DFT results

Crystal	Space group	Theory	Result
Cr3Ga	Pm-3n	r2SCAN	energy above competing phases 66 meV/atom
BaAu2NbS4	P1	r2SCAN	energy above competing phases 48 meV/atom; states at Fermi level 0.11 per eV per atom